Task: estimate the HISS result for Y₃Fe₈Ni (R3̄m, rhombohedral).
Answer: largest spin moment on one atom 2.981 μB

Task: estimate the DFT-r2SCAN result for Na₂Co₂O₃F₂ (C2, monoclinic).
Answer: largest spin moment on one atom 2.840 μB